Computed values

r²SCAN gives orthorhombic IrNb5Ta6 (Immm, No. 71) a colour CIELAB (L*) of 80, a colour CIELAB (a*) of 0.00, a colour CIELAB (b*) of 3 and a colour CIELAB (C*) of 3.
r2SCAN+rVV10 predicts that orthorhombic C8H4ClNO2 (Pna21, No. 33) has a mean Bader basin volume (C) of 8.8 Å³, a mean Bader basin volume (H) of 5.3 Å³, a mean Bader basin volume (O) of 17.0 Å³, a mean Bader basin volume (N) of 14.1 Å³ and a mean Bader basin volume (Cl) of 30.1 Å³.